compound; symmetry; method; result
gallium scandium aluminum nitride (GaScAl2N4); I-4m2; DFT-r2SCAN; "conventional cell volume 151.2 Å³; number of formula units Z 2"
B4PAs2Sb; Pmm2; GFN1-xTB (tight binding); "unit cell volume 108.1 Å³; number of formula units Z 1; volume per atom 13.51 Å³"
RuCo3GeSi3; R3; DFT (LDA); unit cell volume (hexagonal axes, Z = 3) 273.2 Å³
hafnium telluride (HfTe); I41md; DFT (LDA); unit cell volume (8 atoms) 178.9 Å³
Na2TeO4; I-42m; DFT (LDA); "unit cell volume 249.2 Å³; number of formula units Z 2"
barium gadolinium telluride (BaGd2Te3); C2/m; DFT-r2SCAN; "cell volume V 407.5 Å³; number of atoms in the cell 12"
bismuth molybdenum nitride (BiMoN3); P4mm; DFT-PBE; "volume of the unit cell 74.14 Å³; number of atoms in the cell 5"
ScSbF6; R-3; r2SCAN+rVV10; "conventional cell volume (hexagonal axes) 360.5 Å³; number of formula units Z 3; volume per atom 15.02 Å³"
calcium cobalt sulfide (CaCo2S4); Fd-3m; DFT-PBEsol; "unit-cell volume 992.3 Å³; number of formula units Z 8"
LaAl11SiO17N2; Cmc21; DFT-r2SCAN; "volume of the unit cell 1178 Å³; number of atoms in the cell 128"
scandium indium nitride (Sc6InN7); C2/m; SevenNet-0 (machine-learned potential); "unit cell volume 325.8 Å³; number of formula units Z 2"
calcium yttrium telluride (CaY2Te3); P-3m1; r2SCAN+rVV10; cell volume (Z = 1) 178.7 Å³
CuIn2AsTe2; I-4m2; DFT-HSE06; unit cell volume (Z = 2) 358.3 Å³
Ag8In8SbTe7S7At; P1; HSEsol; unit cell volume (32 atoms) 924.8 Å³
K2LaReO6; Fm-3m; DFT-r2SCAN; "unit cell volume 619.2 Å³; number of atoms in the cell 40; volume per atom 15.48 Å³"
Sc6AlGaO; F-43m; DFT-r2SCAN; "volume of the conventional unit cell 678.2 Å³; number of formula units Z 4"
Ag2TaAsO6; P-1; SevenNet-l3i5 (machine-learned potential); "unit cell volume 305.6 Å³; number of formula units Z 2"
HfPtNiZn; Imm2; DFT-PBEsol; unit cell volume (Z = 2) 118.7 Å³
lithium silver gold selenide (Li4AgAu3Se4); C2/m; SevenNet-l3i5 (machine-learned potential); "cell volume 539.2 Å³; number of formula units Z 2"
FeIr2; P-3m1; DFT-PBEsol; "cell volume 39.58 Å³; number of formula units Z 1; volume per atom 13.19 Å³"
magnesium nickel oxide (Mg7NiO8); P4/mmm; r2SCAN+U; "volume of the conventional unit cell 148.3 Å³; number of atoms in the cell 16; volume per atom 9.270 Å³"
strontium niobium arsenide (Sr3Nb2As4); Pnma; DFT-r2SCAN; unit-cell volume (36 atoms) 996.1 Å³
barium palladium antimonide (BaPdSb2); Cmcm; optPBE-vdW; "volume of the conventional unit cell 468.6 Å³; number of formula units Z 4; volume per atom 29.29 Å³"
Ga4Al2Sb5As; C222; PET-MAD-S 1.6 (machine-learned potential); "unit cell volume 544.2 Å³; number of formula units Z 2; volume per atom 22.67 Å³"